We ran HSE06 with spin–orbit coupling on holes in the valence band of BaGe$_{6}$N$_{8}$ in Imm2 and found that its Seebeck coefficient α for a doping density of 1e+18/cm³ at 900 K is 788 uV/K, its Seebeck coefficient α for a doping density of 1e+19/cm³ at 900 K is 590 uV/K, its Seebeck coefficient α for a doping density of 1e+20/cm³ at 900 K is 392 uV/K and its Seebeck coefficient α for a doping density of 1e+21/cm³ at 900 K is 196 uV/K.
We ran HSE06 with spin–orbit coupling on free carriers (electrons) in antifluorite SnMg$_{2}$ and found that its Seebeck coefficient α for a doping density of 1e+18/cm³ at 900 K is -52 uV/K, its Seebeck coefficient α for a doping density of 1e+19/cm³ at 900 K is -70 uV/K, its Seebeck coefficient α for a doping density of 1e+20/cm³ at 900 K is -166 uV/K and its Seebeck coefficient α for a doping density of 1e+21/cm³ at 900 K is -106 uV/K.
When holes in Pb2O(SeO4) in C2/m is calculated with r²SCAN with spin–orbit coupling, the Seebeck coefficient α for a doping density of 1e+18/cm³ at 900 K is 786 uV/K, the Seebeck coefficient α for a doping density of 1e+19/cm³ at 900 K is 588 uV/K, the Seebeck coefficient α for a doping density of 1e+20/cm³ at 900 K is 390 uV/K and the Seebeck coefficient α for a doping density of 1e+21/cm³ at 900 K is 200 uV/K.
When holes in SrB2O4 in Pbcn is calculated with r²SCAN with spin–orbit coupling, the Seebeck coefficient α for a doping density of 1e+18/cm³ at 900 K is 824 uV/K, the Seebeck coefficient α for a doping density of 1e+19/cm³ at 900 K is 626 uV/K, the Seebeck coefficient α for a doping density of 1e+20/cm³ at 900 K is 427 uV/K and the Seebeck coefficient α for a doping density of 1e+21/cm³ at 900 K is 231 uV/K.